Calculated properties

glassy 65ZnO–20WO3–15GeO2 (mol%)
functional: r2SCAN
remark: a learned potential made the glass
dielectric constant κ (static): 11.7

glassy Al0.8Sc0.2O0.83N0.447
functional: r2SCAN
remark: a learned potential made the glass
dielectric constant κ (static): 10.850

glassy Si0.94La0.06O0.438N1.021
functional: r2SCAN
remark: a learned potential made the glass
dielectric constant κ (static): 8.064

glassy 64SnO2–25ZnO–11GeO2 (mol%)
functional: r2SCAN
remark: a learned potential made the glass
dielectric constant κ (static): 13.708

glassy Si0.59Zr0.22Al0.19O0.603N0.868
functional: r2SCAN
remark: a learned potential made the glass
dielectric constant κ (static): 11.735

amorphous Hf68Ti32 oxide
functional: r2SCAN
remark: a learned potential made the glass
dielectric constant κ (static): 21.021

glassy 48PbO–52TeO2 (mol%)
functional: r2SCAN
remark: a learned potential made the glass
dielectric constant κ (static): 19.785

glassy Si0.87Al0.07Ca0.06O0.331N1.049
functional: r2SCAN
remark: a learned potential made the glass
dielectric constant κ (static): 8.583

amorphous As37S63
functional: r2SCAN
remark: a learned potential made the glass
dielectric constant κ (static): 9.06

glassy Si0.91Sr0.09O0.588N0.882
functional: r2SCAN
remark: a learned potential made the glass
dielectric constant κ (static): 7.25

glassy Ge46Te28Se26
functional: r2SCAN
remark: a learned potential made the glass
dielectric constant κ (static): 24.373

glassy Sb27Ge21As14S38
functional: r2SCAN
remark: a learned potential made the glass
dielectric constant κ (static): 20.747

glassy H46B35N14Si5 (density 1.932 g/cm³)
functional: r2SCAN
remark: a learned potential made the glass
dielectric constant κ (static): 6.85

amorphous Ge30Se52S18
functional: r2SCAN
remark: a learned potential made the glass
dielectric constant κ (static): 7.506

amorphous Hf58Y30Al12 oxynitride with 43% N
functional: r2SCAN
remark: a learned potential made the glass
dielectric constant κ (static): 19.9

glassy Ge27As24Se29Te20
functional: r2SCAN
remark: a learned potential made the glass
dielectric constant κ (static): 16.193

glassy 51SiO2–49CaO (mol%)
functional: r2SCAN
remark: a learned potential made the glass
dielectric constant κ (static): 8.439

glassy Si0.57Al0.43O1.53N0.17
functional: r2SCAN
remark: a learned potential made the glass
dielectric constant κ (static): 6.067

glassy Zr0.53Y0.33Hf0.14O1.245N0.393
functional: r2SCAN
remark: a learned potential made the glass
dielectric constant κ (static): 22.008

glassy C38B34Si28 (density 2.035 g/cm³)
functional: r2SCAN
remark: a learned potential made the glass
dielectric constant κ (static): 14.187

glassy 48.4SnO2–31.6HfO2–14.7ZnO–5.3In2O3 (mol%)
functional: r2SCAN
remark: a learned potential made the glass
dielectric constant κ (static): 15.817

glassy Y0.39Hf0.38La0.23O0.759N0.621
functional: r2SCAN
remark: a learned potential made the glass
dielectric constant κ (static): 22.007

glassy 60.8Ta2O5–33.3GeO2–5.8Ga2O3 (mol%)
functional: r2SCAN
remark: a learned potential made the glass
dielectric constant κ (static): 13.675

glassy 75.6HfO2–11.1Ta2O5–13.3SiO2 (mol%)
functional: r2SCAN
remark: a learned potential made the glass
dielectric constant κ (static): 14.932

amorphous Hf66Ti20Zr8Si6 oxide
functional: r2SCAN
remark: a learned potential made the glass
dielectric constant κ (static): 20.0

glassy Al0.76Ba0.12Sr0.12O0.824N0.37
functional: r2SCAN
remark: a learned potential made the glass
dielectric constant κ (static): 10.044

glassy 78.9SnO2-15.8ZnO-5.3In2O3 (mol%)
functional: r2SCAN
remark: a learned potential made the glass
dielectric constant κ (static): 15.297

glassy 77.8Al2O3–7.4La2O3–14.8SiO2 (mol%)
functional: r2SCAN
remark: a learned potential made the glass
dielectric constant κ (static): 9.553

glassy 68.9HfO2–13La2O3–18.1SiO2 (mol%)
functional: r2SCAN
remark: a learned potential made the glass
dielectric constant κ (static): 17.265

glassy 43.8SnO2–37.9ZnO–18.3Al2O3 (mol%)
functional: r2SCAN
remark: a learned potential made the glass
dielectric constant κ (static): 12.433

glassy 33.8B2O3–46.2CaO–20Al2O3 (mol%)
functional: r2SCAN
remark: a learned potential made the glass
dielectric constant κ (static): 7.52

amorphous Ge38S33Te29
functional: r2SCAN
remark: a learned potential made the glass
dielectric constant κ (static): 16.1